DFT results

crystal & symmetry & functional & line resistivity at 8 nm linewidth and 300 K (square cross-section, r2SCAN) [uOhm cm] \\
\hline
PdAu2Pb2 & C2/c & DFT (r2SCAN) & 43.6 \\
ZrGeSi & C2/c & DFT (r2SCAN) & 26.4 \\